Computed values

| Formula | Space group | Case | Method | Remark | Result |
|---|---|---|---|---|---|
| Ti3ON | No. 12 | double counting: following, bands: pbesol, kelvin: 600 | PBEsol+DMFT at 600 K | - | share of the density of states projected onto magnetic ions at the poorer gap edge in dynamical mean-field theory (0 if there is no gap or a wide band sets it) 0.00 % |
| Fd-3m LaMg2(111) on P63/mmc LaSeF(10-12) | - | - | r2SCAN+rVV10 with HSE06 band edges | this method failed a lab check: a barrier's change between two metals on one substrate | barrier height ΦBn -0.10 eV; barrier height ΦBp 2.55 eV |